Formula & Symmetry & Theory & Im ε$_{inter}$ at ħω = 3 eV & Im ε$_{inter}$ at ħω = 5 eV \\
\hline
MnCoCuGa & F-43m & r2SCAN & 8.1 & 8.6 \\